Calculated properties

| formula | symmetry | functional | result |
|---|---|---|---|
| tetragonal scheelite bismuth orthovanadate | - | r2SCAN+U+rVV10 | unit cell volume 301.9 Å³; number of atoms in the cell 24 |
| Sr2MgHfO5 | Ima2 | DFT (r2SCAN) | unit cell volume 526.0 Å³; number of formula units Z 4; volume per atom 14.61 Å³ |
| Ta3Nb3CN2 | P3m1 | r2SCAN-L | unit cell volume (9 atoms) 123.6 Å³ |
| Na2LiVO4 | Pc | DFT (r2SCAN) | unit cell volume (Z = 2) 208.5 Å³ |
| NaNiBe12 | Fm-3c | r2SCAN+rVV10 | unit cell volume (Z = 8) 1112 Å³ |
| Cu2NiTeO6 | Ibca | r2SCAN+U | unit cell volume 871.2 Å³; number of atoms in the cell 80 |
| Nb5TcNi2B6 | Amm2 | DFT (r2SCAN) | unit cell volume 306.3 Å³; number of atoms in the cell 28 |
| SnZnSeTe | Pm | DFT (PBEsol) | unit cell volume (Z = 1) 112.0 Å³ |